Within PBEsol, FeH₆Tl (space group R3̄) (remark: not the ground state) is found to have a magnetic moment of 0.19 μB per atom.
NVZnZr₂ (space group P4/mmm) was studied in r²SCAN, where its magnetic moment equals 0.00 μB per atom.